Computed values

ZnInF6 in R-3, +1.8% shear strain between [0001] and [1-100] by PET-MAD-S 1.6 (machine-learned potential) -> lowest Γ-point phonon frequency excluding acoustic modes (imaginary reported as negative) 124.2 cm^-1
AgCuSb in F-43m, biaxial ε∥ = -3%, (001) plane by BEEF-vdW -> lowest Γ-point phonon frequency excluding acoustic modes (imaginary reported as negative) 85.27 cm^-1
Ru2Si in Fm-3m by DFT (LDA) -> lowest Γ-point phonon frequency excluding acoustic modes (imaginary reported as negative) 196.8 cm^-1
L12 FePt3 by PET-OMat-S (machine-learned potential) (remark: not the ground state) -> lowest Γ-point phonon frequency excluding acoustic modes (imaginary reported as negative) 104.3 cm^-1
tetragonal Ag2CdI4 in I-42m, biaxial ε∥ = -1.2%, (100) plane by HISS -> lowest Γ-point phonon frequency excluding acoustic modes (imaginary reported as negative) 29.66 cm^-1
CaMgTl2 in Fm-3m by DFT-PBEsol -> lowest Γ-point phonon frequency excluding acoustic modes (imaginary reported as negative) 63.02 cm^-1
IrAlCu2 in P4mm by PET-OMat-S (machine-learned potential) -> lowest Γ-point phonon frequency excluding acoustic modes (imaginary reported as negative) 128.6 cm^-1
VMo4 in R-3m by HISS -> lowest Γ-point phonon frequency excluding acoustic modes (imaginary reported as negative) 226.8 cm^-1
CoRuF6 in R-3, under 3 GPa pressure by DFT-PBEsol -> lowest Γ-point phonon frequency excluding acoustic modes (imaginary reported as negative) 152.1 cm^-1
Sr2SbSnAs in P2_1/m by DFT (r2SCAN) -> lowest Γ-point phonon frequency excluding acoustic modes (imaginary reported as negative) 43.87 cm^-1, isotropic average of the lattice thermal conductivity tensor at 300 K 1.702 W/m·K, direction-averaged lattice contribution to the thermal conductivity at 300 K with every element isotopically pure 1.707 W/m·K
LiCuAl2Se4 in I-4 by DFT (r2SCAN) -> lowest Γ-point phonon frequency excluding acoustic modes (imaginary reported as negative) 70.78 cm^-1
Sn4SiGe3 in Cm, +1% uniaxial strain along [001] by DFT-PBEsol -> lowest Γ-point phonon frequency excluding acoustic modes (imaginary reported as negative) 35.99 cm^-1
ZnGeAs2 in P-4m2 by DFT (r2SCAN) -> lowest Γ-point phonon frequency excluding acoustic modes (imaginary reported as negative) 74.18 cm^-1, isotropic average of the lattice thermal conductivity tensor at 300 K 25.58 W/m·K, κ_lat ⊥ c at 300 K 27.01 W/m·K, lattice thermal conductivity parallel to c (300 K) 22.71 W/m·K, direction-averaged lattice contribution to the thermal conductivity at 300 K with every element isotopically pure 26.70 W/m·K; vs lab value: ZnGeAs2 (I-42d): thermal conductivity 10.5 W/(m K) (298 K), thermal conductivity 0.11 W/(cm K) (300 K); ZnGeAs2 (chalcopyrite, I-42d): thermal conductivity 0.114 W/(cm K)
RbKAg2Se2 in P-3m1 by DFT-PBEsol -> lowest Γ-point phonon frequency excluding acoustic modes (imaginary reported as negative) 41.99 cm^-1
GaIn4As3P2 in R3m by DFT-PBEsol -> lowest Γ-point phonon frequency excluding acoustic modes (imaginary reported as negative) 33.15 cm^-1
Ge4S2SeTe in Cm, at 0.5 GPa by DFT (r2SCAN) -> lowest Γ-point phonon frequency excluding acoustic modes (imaginary reported as negative) 57.34 cm^-1
Sc2AgGa3 in Pmm2, under 12 GPa pressure by DFT-PBEsol -> lowest Γ-point phonon frequency excluding acoustic modes (imaginary reported as negative) 86.19 cm^-1
c-BN, +0.75% [110]/[001] shear strain by DFT (LDA) -> lowest Γ-point phonon frequency excluding acoustic modes (imaginary reported as negative) 1067 cm^-1
CuInSnSe4 in I-4 by PET-OMat-S (machine-learned potential) -> lowest Γ-point phonon frequency excluding acoustic modes (imaginary reported as negative) 57.69 cm^-1, isotropic average of the lattice thermal conductivity tensor at 300 K 3.412 W/m·K, κ_lat ⊥ c at 300 K 2.854 W/m·K, lattice thermal conductivity parallel to c (300 K) 4.528 W/m·K, direction-averaged lattice contribution to the thermal conductivity at 300 K with every element isotopically pure 3.459 W/m·K
LaAlSe2 in Pmn21 by DFT (r2SCAN) -> lowest Γ-point phonon frequency excluding acoustic modes (imaginary reported as negative) 57.32 cm^-1
SeTe2 in P1, -1% biaxial strain in the (001) plane by r²SCAN+D3(BJ) -> lowest Γ-point phonon frequency excluding acoustic modes (imaginary reported as negative) 47.48 cm^-1
Rb2HOBr in P2_1/m, -1% uniaxial strain parallel to [001] by DFT-PBEsol -> lowest Γ-point phonon frequency excluding acoustic modes (imaginary reported as negative) 34.26 cm^-1, ⟨ε∞⟩ 2.612, mean long-wavelength refractive index 1.616
CaGa2TiO6 in R3 by MACE-MPA-0 (machine-learned potential) -> lowest Γ-point phonon frequency excluding acoustic modes (imaginary reported as negative) 128.9 cm^-1
LiTaPtZn in F-43m by N12 -> lowest Γ-point phonon frequency excluding acoustic modes (imaginary reported as negative) 161.9 cm^-1, optical birefringence (extraordinary minus ordinary) 0.000
V3C2N in Immm, biaxial ε∥ = +0.5%, (001) plane by DFT (r2SCAN) -> lowest Γ-point phonon frequency excluding acoustic modes (imaginary reported as negative) -77.17 cm^-1
MnIn in P6/mmm, +2% uniaxial strain along [11-20], other dimensions held by DFT-PBEsol -> lowest Γ-point phonon frequency excluding acoustic modes (imaginary reported as negative) 39.70 cm^-1
MnFeNiGa in F-43m, under 5 GPa pressure by DFT (r2SCAN) -> lowest Γ-point phonon frequency excluding acoustic modes (imaginary reported as negative) 229.2 cm^-1
PbFCl-type BaFCl, +3.6% [001]/[110] shear strain by DFT-PBEsol -> lowest Γ-point phonon frequency excluding acoustic modes (imaginary reported as negative) 80.18 cm^-1, ⟨ε∞⟩ 3.069, mean long-wavelength refractive index 1.752; vs lab value: unstrained BaFCl (tetragonal, P4/nmm): refractive index 1.64 (at 589 nm)
KRbMgZn2Se4 in Cm by DFT-PBEsol -> lowest Γ-point phonon frequency excluding acoustic modes (imaginary reported as negative) 57.04 cm^-1, ⟨ε∞⟩ 5.414, mean long-wavelength refractive index 2.327
NbMoSeTe3 in P3m1, (0001) plane strained biaxially by +3%, remaining dimensions unchanged by rVV10 -> lowest Γ-point phonon frequency excluding acoustic modes (imaginary reported as negative) 17.42 cm^-1
Tl2Ga2Se3Te in R3m, +2.4% biaxial strain in the (0001) plane, other dimensions held by r²SCAN+D3(BJ) -> lowest Γ-point phonon frequency excluding acoustic modes (imaginary reported as negative) 14.93 cm^-1
AgBrCl in P2_1/m, -1% uniaxial strain parallel to [010] by rVV10 -> lowest Γ-point phonon frequency excluding acoustic modes (imaginary reported as negative) 29.75 cm^-1